Compound, Space group, Functional, "Cell volume V (hexagonal axes, 45 atoms) [Å³]", Volume per atom [Å³]
Pd3Ni3Ag2AuSn6, "R3, no. 146", HSE06, 810.6, 18.01